First-principles data

Crystal, Symmetry, Case, Theory, Remark, Result, experiment
TaZrSe2, "P63/mmc, #194", -, r2SCAN+SOC, -, mean atomic volume 22 Å3/atom, -
BaFe2AsN2, "P21/m, #11", -, r2SCAN meta-GGA, -, mean atomic volume 18 Å3/atom, -
WSb6O12, "R-3, #148", -, r2SCAN meta-GGA, -, ΔH_f -1.6 eV/atom, -
Al2VO5, "Cmcm, #63", -, derived from the RPA on the spins' coupling (on r2SCAN+U's orbitals), too small to rank the orders, ΔE_RPA = E(FM) − E(lowest antiparallel order) -0.1 meV per magnetic atom, -
Ba2SrMoO6, "P21/c, #14", -, r2SCAN meta-GGA, -, shortest Mo–O distance 1.93 Å; shortest Sr–O distance 2.43 Å; shortest Ba–O distance 2.69 Å, -
CdInAlO4, "Imma, #74", -, GGA-PBEsol, -, total (electronic + ionic) dielectric constant 11, -
FeNiPd, "I4mm, #107", -, r2SCAN meta-GGA, -, interband imaginary permittivity ε″ at 3 eV 12; interband imaginary permittivity ε″ at 5 eV 5.4, -
Fe–Zr metallic glass (87 at.% Fe and 13 at.% Zr), -, -, r2SCAN meta-GGA, a learned potential made the glass, specific heat capacity in the harmonic approximation at 500 K 0.402 J/g·K; specific heat capacity in the harmonic approximation at 600 K 0.405 J/g·K, -
FeIr4, "C2/m, #12", -1% biaxial strain in the (001) plane, HSE06 hybrid DFT, -, electronic density of states near the Fermi level (within about 0.4 eV) 0.505 states/eV per atom; largest local magnetic moment (spin contribution) 3.529 μB, -
Ta4Mn3Co, "Pmmm, #47", -, r2SCAN meta-GGA, -, net magnetic moment μ 0.2 Bohr magnetons per atom, -
Ir3PtSi4, P4/mmm, -, HSE06 hybrid DFT, -, computed band-gap energy 0.0 eV, -
RbAuCl4, "C2/c, #15", -, r2SCAN and r2SCAN+rVV10, -, highest LO frequency of the IR-active modes 361 cm⁻¹, -
WMo2Te2Se4, P3m1, "Se vacancy, site 1a at 0 0 0.39, in the growth that favours it most", r2SCAN+rVV10 with HSE06 band edges, -, defect formation energy with E_F halfway between the VBM and CBM 2.39 eV, -
SnS2, "Fd-3m, #227", at 300 K, r2SCAN meta-GGA, -, cubic anharmonicity of the forces at classical thermal amplitudes as a percentage of the harmonic term 16; four-phonon percentage of the total scattering rate of heat-carrying phonons 4; percent of lattice heat conduction due to interband phonon tunneling 5, -
Ba6Mg7F26, "Immm, #71", valence-band holes, HSE06 with spin–orbit coupling, "The holes are so heavy that they may hop rather than move in bands, which the calculation assumes", "Seebeck coefficient (1e+18 cm⁻³ doping, 300 K) 706 μV K⁻¹; Seebeck coefficient (1e+19 cm⁻³ doping, 300 K) 508 μV K⁻¹; Seebeck coefficient (1e+20 cm⁻³ doping, 300 K) 309 μV K⁻¹; Seebeck coefficient (1e+21 cm⁻³ doping, 300 K) 104 μV K⁻¹", -
K3Ti(O2)2F3, "Cmcm, #63", -, HSE06 hybrid DFT, -, computed band-gap energy 4.6 eV, -
Ga5N2P2As, "Imm2, #44", -, HSE06 hybrid DFT, -, computed smallest direct gap 1.332 eV, -
MoWSi2C4, "P3m1, #156", -, r2SCAN meta-GGA, -, electronic density of states near the Fermi level (within about 0.2 eV) 0.420 states/eV per atom, -
(11-20) SrSbO3 surface, "R-3, #148", -, r2SCAN meta-GGA, -, surface formation energy 0.2 J m-2, -
TiAu8, "I4/mmm, #139", "Cu_Au (next to 11 Au and 1 Ti), 1 in 24", GGA-PBEsol, -, electronic density of states near the Fermi level (within about 0.4 eV) 0.681 states/eV per atom, -
Lu3GeS2, "P-3m1, #164", -, SG4, -, ΔH_f -1.6 eV/atom, -
W2Rh2CuAl3, "P4mm, #99", -, GGA-PBEsol, -, lowest ω_opt(Γ) (< 0 if imaginary) 108.5 cm⁻¹; ab-plane electron-phonon resistivity at 300 K 40.21 μΩ·cm; c-axis electron-phonon resistivity at 300 K 104.6 μΩ·cm; electron-phonon coupling strength λ 0.365; electronic mean free path at T = 300 K 3.953 nm, -
ZnZrNb2O8, P2, Nd on Zn's site, r2SCAN with HSE06 band edges, further charges may be stable, "spectral width of the emission at T = 300 K (h⁺ capture, initial q = 0) 0.63 eV", -
Cs2YMn3Cl12, "R-3m, #166", -, r2SCAN+U+rVV10, -, ΔH_f -1.9 eV/atom, -
(010) Ba4Ag2N surface, "P21/m, #11", 7.7 Å film, MS-PBEl, "doubtful: the cells may differ in a second way, such as a distortion that only some of them made, so their differences needn't come from the stated change", WF 2.1 eV, -
LiNbO3-type MgTiO3, R3c, +0.75% uniaxial strain along [1-100], HSE06+BSE, -, binding energy of the lowest Q = 0 exciton 0.908 eV; E_opt (first bright exciton) 4.552 eV; real part of the complex refractive index at 589 nm with excitonic effects 2.290, "unstrained MgTiO3 (geikielite (hexagonal), R-3): refractive index 2.19 (mean index)"
K2CeInCl8, "P2/m, #10", -, r2SCAN+U, -, mean atomic volume 32 Å3/atom, -
alpha-GaN, -, S_N–V_Ga center, HSE06 hybrid DFT, S_N–v_Ga can rearrange into a lower defect, "binding energy ((S_N-V_Ga)^• formed from S_N^• + V_Ga^×, positive = bound) 1.99 eV; binding energy ((S_N-V_Ga)^× formed from S_N^• + V_Ga′, positive = bound) 2.29 eV; binding energy ((S_N-V_Ga)′ formed from S_N^• + V_Ga′′, positive = bound) 2.61 eV; binding energy ((S_N-V_Ga)′′ formed from S_N^• + V_Ga′′′, positive = bound) 2.94 eV", -
Mn2Fe(CN)6, "P-31m, #162", O_i, r2SCAN meta-GGA, with a doubt in its output, binding energy for single-O insertion 1.27 eV, -
Y3CoZn, "P-1, #2", -, r2SCAN meta-GGA, -, cobalt electric field gradient (V_zz) -2.05 ×10²¹ V/m²; EFG asymmetry (Co) 0.64; absolute value of the nuclear quadrupole coupling constant of cobalt 20.8 MHz; highest nuclear quadrupole resonance frequency of cobalt 4.26 MHz; zinc electric field gradient (V_zz) 2.71 ×10²¹ V/m²; EFG asymmetry (Zn) 0.63, -
BaSrV4N8, P-31m, -, r2SCAN meta-GGA, -, vibrational free energy at 50 K 74 meV atom⁻¹; vibrational free energy at 100 K 72 meV atom⁻¹; vibrational free energy at 200 K 63 meV atom⁻¹; vibrational free energy at 298 K 47 meV atom⁻¹; vibrational free energy at 600 K -37 meV atom⁻¹; vibrational free energy at 1000 K -203 meV atom⁻¹, -
amorphous Al56Si31Mg13 oxide, -, -, a learned potential, -, density ρ 2.656 g/cm^3; atomic number density 79.048 atoms/nm³; mean coordination number (CN) of cations 4.287, -